Values from experiment

According to lab measurements, CaF2 (Fm-3m, 12 atoms per cell, host lattice for dilute Eu2+ doping) has a cell volume of 163 Å³.